* VGaO2 [#12]: HSE max abs(m) in V atomic spheres 1.48 μB
* Na2Cl3F6 [#15]: HSE max abs(m) in Cl atomic spheres 0.19 μB
* W4EuSrO12 [#25]: HSE max abs(m) in Eu atomic spheres 6.83 μB, max abs(m) in W atomic spheres 0.27 μB
* MnTmCsCl6 [#149]: HSE (remark: 4f moments left out) max abs(m) in Mn atomic spheres 4.51 μB
* NiBiBa2O6 [#225]: HSE max abs(m) in Ni atomic spheres 1.32 μB
* double perovskite RhMgLa2O6: HSE max abs(m) in Rh atomic spheres 0.57 μB
* Fe3MnBi4O12 [#1]: HSE max abs(m) in Fe atomic spheres 3.94 μB, max abs(m) in Mn atomic spheres 3.26 μB, max abs(m) in O atomic spheres 0.11 μB
* manganese(III) sulphate [#148]: HSE max abs(m) in Mn atomic spheres 4.27 μB
* Mn3Li2GeO8 [#12]: HSE max abs(m) in Mn atomic spheres 3.35 μB
* PaFeRbO5 [#15]: HSE max abs(m) in Fe atomic spheres 3.13 μB
* quadruple perovskite Fe4CdCu3O12: HSE max abs(m) in Fe atomic spheres 3.94 μB, max abs(m) in O atomic spheres 0.12 μB
* IrAuAc2O8 [#2]: HSE max abs(m) in Ir atomic spheres 0.59 μB, max abs(m) in O atomic spheres 0.22 μB
* Ca2MnFeO5 [Pnma]: HSE max abs(m) in Fe atomic spheres 3.72 μB, max abs(m) in Mn atomic spheres 3.23 μB, max abs(m) in O atomic spheres 0.14 μB
* Ta3Sr2Ba5O15 [#79]: HSE max abs(m) in O atomic spheres 0.23 μB
* MoFe4Sr5O15 [#12]: HSE max abs(m) in Fe atomic spheres 3.92 μB
* PdAgTl2F6 [#87]: HSE max abs(m) in Pd atomic spheres 0.72 μB